{"formula": "Cu2S3SeSiZn", "sg": "Cm", "case": "p-type carriers", "xc": "r²SCAN + SOC", "max. power factor/τ (T = 300 K) [×10¹⁰ W/(m K² s)]": 19, "max. power factor/τ (T = 600 K) [×10¹⁰ W/(m K² s)]": 48, "max. power factor/τ (T = 900 K) [×10¹⁰ W/(m K² s)]": 66}
{"formula": "BaSr3Ti4O12", "sg": "P4/mmm", "case": "holes", "xc": "r²SCAN + SOC", "max. power factor/τ (T = 300 K) [×10¹⁰ W/(m K² s)]": 28, "max. power factor/τ (T = 600 K) [×10¹⁰ W/(m K² s)]": 56, "max. power factor/τ (T = 900 K) [×10¹⁰ W/(m K² s)]": 79}
{"formula": "Ag5VS4F2", "sg": "Amm2", "case": "electrons", "xc": "r²SCAN + SOC", "remark": "The undoped crystal's own electrons and holes change the coefficient by 10 μV/K or more up to 10¹⁹ per cm³ at 600 K and up to 10²⁰ at 900 K, and the second set's often at heavier doping and lower temperature too. Those values, of which some even have their sign reversed, hang on the gap, and on giving electrons and holes the same relaxation time. r2SCAN usually makes a gap too narrow. HSE06 gives these bands a gap of 1.10 eV", "max. power factor/τ (T = 300 K) [×10¹⁰ W/(m K² s)]": 4.4, "max. power factor/τ (T = 600 K) [×10¹⁰ W/(m K² s)]": 15, "max. power factor/τ (T = 900 K) [×10¹⁰ W/(m K² s)]": 27}
{"formula": "Cs2Te2", "sg": "Pbam", "case": "p-type carriers", "xc": "r²SCAN + SOC", "remark": "The undoped crystal's own electrons and holes change the coefficient by 10 μV/K or more up to 10¹⁸ per cm³ at 900 K, and the second set's often at heavier doping and lower temperature too. Those values hang on the gap, and on giving electrons and holes the same relaxation time. r2SCAN usually makes a gap too narrow. HSE06 gives these bands a gap of 1.74 eV", "max. power factor/τ (T = 300 K) [×10¹⁰ W/(m K² s)]": 7.2, "max. power factor/τ (T = 600 K) [×10¹⁰ W/(m K² s)]": 20, "max. power factor/τ (T = 900 K) [×10¹⁰ W/(m K² s)]": 28}
{"formula": "Cu2ZrSe2S", "sg": "C2/m", "case": "electrons", "xc": "r²SCAN + SOC", "remark": "The undoped crystal's own electrons and holes change the coefficient by 10 μV/K or more up to 10¹⁸ per cm³ at 600 K and up to 10¹⁹ at 900 K, and the second set's often at heavier doping and lower temperature too. Those values hang on the gap, and on giving electrons and holes the same relaxation time. r2SCAN usually makes a gap too narrow", "max. power factor/τ (T = 300 K) [×10¹⁰ W/(m K² s)]": 7.6, "max. power factor/τ (T = 600 K) [×10¹⁰ W/(m K² s)]": 17, "max. power factor/τ (T = 900 K) [×10¹⁰ W/(m K² s)]": 22}
{"formula": "BS3Sn", "sg": "P21/c", "case": "conduction electrons", "xc": "HSE06 + SOC", "max. power factor/τ (T = 300 K) [×10¹⁰ W/(m K² s)]": 8.6, "max. power factor/τ (T = 600 K) [×10¹⁰ W/(m K² s)]": 24, "max. power factor/τ (T = 900 K) [×10¹⁰ W/(m K² s)]": 38}
{"formula": "TiAs2O7", "sg": "C2/c", "case": "electrons", "xc": "r²SCAN + SOC", "max. power factor/τ (T = 300 K) [×10¹⁰ W/(m K² s)]": 11, "max. power factor/τ (T = 600 K) [×10¹⁰ W/(m K² s)]": 20, "max. power factor/τ (T = 900 K) [×10¹⁰ W/(m K² s)]": 22}
{"formula": "NaBaBi", "sg": "P-62m", "case": "electrons", "xc": "HSE06 + SOC", "max. power factor/τ (T = 300 K) [×10¹⁰ W/(m K² s)]": 2.8, "max. power factor/τ (T = 600 K) [×10¹⁰ W/(m K² s)]": 9.0, "max. power factor/τ (T = 900 K) [×10¹⁰ W/(m K² s)]": 16}